| Crystal | Space group | Case | Functional | Result | experimental value |
|---|---|---|---|---|---|
| La2Ni3ZnSn4 | P-4m2 | - | r2SCAN meta-GGA | computed E_gap with SO coupling 0.00 eV | - |
| BiInHf₆ | Pm-3, #200 | - | r2SCAN meta-GGA | computed E_gap with SO coupling 0.00 eV | - |
| SnBaGe | P6₃/mmc, #194 | - | HSE06 hybrid DFT | computed E_gap with SO coupling 0.00 eV | - |
| Pt₂Ge | Pnma, #62 | - | r2SCAN meta-GGA | computed E_gap with SO coupling 0.00 eV | - |
| PtMnSr₂O₆ | I4/m, #87 | - | r²SCAN+U | computed E_gap with SO coupling 0.00 eV | - |
| CuKSbI₆ | C2, #5 | - | r²SCAN+U+rVV10 | computed E_gap with SO coupling 0.00 eV | - |
| IrY₂Si | Amm2, #38 | - | r2SCAN meta-GGA | computed E_gap with SO coupling 0.00 eV | - |
| PtCaN | P4₂/mmc, #131 | - | HSE06 hybrid DFT | computed E_gap with SO coupling 0.00 eV | - |
| ZnAu | P2/m, #10 | - | r2SCAN meta-GGA | computed E_gap with SO coupling 0.00 eV | ZnAu (CsCl type, Pm-3m): band gap 0 eV (a metal, no gap) |
| VTeS | C2/m, #12 | - | r²SCAN+rVV10 | computed E_gap with SO coupling 0.00 eV | - |
| CuPt₄Mn₃ | Pmmm, #47 | - | r2SCAN meta-GGA | computed E_gap with SO coupling 0.00 eV | - |
| Y₃Li₄AsS₈ | R-3m, #166 | - | HSE06 hybrid DFT | computed E_gap with SO coupling 2.62 eV | - |
| Sr3Ta2O7 | I4/mmm | - | r2SCAN meta-GGA | computed E_gap with SO coupling 0.00 eV | - |
| Ti₃HfSr₄O₁₂ | Cmmm, #65 | - | HSE06 hybrid DFT | computed E_gap with SO coupling 3.39 eV | - |
| CoAgTe₂ | R-3m, #166 | - | HSE06 hybrid DFT | computed E_gap with SO coupling 0.00 eV | - |
| SiSSe | Ibam, #72 | statistically disordered mixed crystal | HSE06 hybrid DFT | computed E_gap with SO coupling 3.13 eV; computed lowest direct bandgap 3.44 eV; computed bowing parameter b of the energy gap 0.56 eV | - |
| Ru₆HfCaB₄ | Pmmm, #47 | - | r2SCAN meta-GGA | computed E_gap with SO coupling 0.00 eV | - |
| Bi₃Te₂Se | P-3m1, #164 | - | HSE06 hybrid DFT | computed E_gap with SO coupling 0.00 eV | - |
| KHf2S4 | P2/m | - | r²SCAN+rVV10 | computed E_gap with SO coupling 0.00 eV | - |
| Ir₂Ni₅Fe₅ | C2/m, #12 | - | r2SCAN meta-GGA | computed E_gap with SO coupling 0.00 eV | - |
| GaP₁₋ₓAsₓ (x = 0.891) | F-43m, #216 | statistically disordered mixed crystal | HSE06 hybrid DFT | computed E_gap with SO coupling 1.40 eV; computed bowing parameter b of the energy gap 0.15 eV | - |
| Sn₂Cu₄S₅ | R-3m, #166 | - | HSE06 hybrid DFT | computed E_gap with SO coupling 0.00 eV | - |
| Pt₁₂VSc₃ | P4/mmm, #123 | - | r2SCAN meta-GGA | computed E_gap with SO coupling 0.00 eV | - |
| BaAg2AuBr8 | P-1 | - | r²SCAN+rVV10 | computed E_gap with SO coupling 0.00 eV | - |
| CuReBr6 | C2/m | - | r²SCAN+rVV10 | computed E_gap with SO coupling 0.00 eV | - |
| RuAu₂Cl₆ | C2/c, #15 | - | r²SCAN+rVV10 | computed E_gap with SO coupling 0.00 eV | - |
| Sc3Te2Se | C2/m | - | HSE06 hybrid DFT | computed E_gap with SO coupling 0.00 eV | - |
| Sn₃AsS₆ | P2₁/m, #11 | - | HSE06 hybrid DFT | computed E_gap with SO coupling 0.00 eV | - |
| Al₅Cd₆Cu₆TlS₁₈ | Cm, #8 | - | r²SCANh | computed E_gap with SO coupling 1.25 eV; D_calc 4.35 g cm⁻³; energy above the lowest-energy combination of other phases 31 meV/atom | - |
| Ag2SnSbS4 | Pmn21 | - | HSE06 hybrid DFT | computed E_gap with SO coupling 0.00 eV | - |
| Ti₂Zr₂SbAs | I4mm, #107 | - | r2SCAN meta-GGA | computed E_gap with SO coupling 0.00 eV | - |
| PdLa₂Sb₂ | P6₃mc, #186 | - | HSE06 hybrid DFT | computed E_gap with SO coupling 0.00 eV | - |